Simulation summary

Crystal & Symmetry & Theory & Result \\
\hline
orthorhombic Ti2Sn3O10 & Cmm2 & r2SCAN+rVV10 & volume of the unit cell (60 atoms) 681.0 Å³; volume per atom 11.35 Å³ \\
In3NAsSb & P3m1 & PET-MAD-S 1.6 (machine-learned potential) & volume of the unit cell 306.2 Å³; number of atoms in the cell 12 \\
monoclinic LiCo2GaO4 & C2/m & PET-OMAD-S (machine-learned potential) & unit cell volume (Z = 2) 155.0 Å³ \\
triclinic Mg3ZnSi4N8 & P1 & PET-MAD-S 1.6 (machine-learned potential) & unit cell volume 168.5 Å³; number of atoms in the cell 16; volume per atom 10.53 Å³ \\